According to r2SCAN, orthorhombic In₃AlP₂Sb₂ (Pmm2) has a unit cell volume (8 atoms) of 229.6 Å³.
According to r2SCAN, orthorhombic Cd₅BeS₄Se₂ (Pmm2) has a unit-cell volume of 292.1 Å³ and a number of atoms in the cell of 12.
According to rVV10, trigonal TiMoReSe₆ (P3m1) has a unit cell volume of 194.2 Å³ and a number of atoms in the cell of 9.
At the LDA level, Sn4S7Te (R3m) shows a volume of the unit cell (hexagonal axes) of 847.4 Å³ and a number of formula units Z of 3.
According to EAM (force field), trigonal CoAl₂ (P3̄m1) has a unit cell volume (6 atoms) of 80.61 Å³.
At the PET-MAD-S 1.6 (machine-learned potential) level, trigonal Al₅BN₆ (P3m1) shows a unit cell volume of 116.4 Å³, a number of formula units Z of 1 and a volume per atom of 9.701 Å³.
At the r2SCAN level, orthorhombic Cs₂SO₄ (caesium sulfate) (Pnma) shows a conventional cell volume (Z = 4) of 567.8 Å³.
At the r2SCAN level, hexagonal CaHfS₂ (P6₃/mmc) shows a unit-cell volume (Z = 2) of 153.5 Å³.
At the r2SCAN level, orthorhombic NaIO₃ (sodium iodate) (Pnma) shows a unit cell volume (20 atoms) of 295.6 Å³.
At the r2SCAN level, CuIr8O18 (P2/m) shows a conventional cell volume of 310.8 Å³, a number of atoms in the cell of 27 and a volume per atom of 11.51 Å³.
At the HSE06+D3(BJ) level, WRe2S5Te (Cm) shows a unit cell volume (Z = 2) of 324.3 Å³.
According to r2SCAN, orthorhombic La₃Rh₂In₂Ga (Amm2) has a volume of the unit cell of 400.8 Å³, a number of formula units Z of 2 and a volume per atom of 25.05 Å³.
At the r2SCAN+rVV10 level, RbBiBr4 (C2/c) shows a unit-cell volume of 944.9 Å³ and a number of atoms in the cell of 24.
At the PBEsol level, tetragonal NaSn₅ (P4̄2₁m) shows a volume of the conventional unit cell of 346.4 Å³ and a number of formula units Z of 2.
At the PBEsol level, HfZrIn2 (P21/m) shows a cell volume (8 atoms) of 177.8 Å³.
At the PBEsol level, rhombohedral SrGe₂ (strontium digermanide) (R3̄m) shows a unit-cell volume (hexagonal axes) of 456.5 Å³ and a number of formula units Z of 6.